DFT results

compound, symmetry, method, remark, result
RhNbO4, "P2/c, #13", DFT-PBEsol, -, unit cell volume (Z = 2) 130.0 Å³
Ca2Ga2Al2Se3S5, "P1, #1", DFT-PBEsol, doubtful: this method may have relaxed the cell to another structure than the given one, unit cell volume (14 atoms) 327.9 Å³; volume per atom 23.42 Å³
SrPdSb, "Cmcm, #63", optB88-vdW, -, unit cell volume (Z = 4) 336.2 Å³
La2SnSe, "R-3m, #166", DFT-r2SCAN, -, "unit cell volume (hexagonal axes, 12 atoms) 390.1 Å³; volume per atom 32.51 Å³"
MgSnSe3, "R-3, #148", PBEsol+SOC, -, "unit cell volume (hexagonal axes, Z = 6) 729.5 Å³; volume per atom 24.32 Å³"
SnSi3, R3m, DFT-r2SCAN, -, unit cell volume (hexagonal axes) 282.3 Å³; number of atoms in the cell 12
BaAuIn, "P-6m2, #187", DFT-HSE06, -, unit cell volume 94.14 Å³; number of formula units Z 1
InAl6As3Sb4, "R3m, #160", DFT-PBEsol, -, "unit cell volume (hexagonal axes, Z = 3) 1144 Å³; volume per atom 27.23 Å³"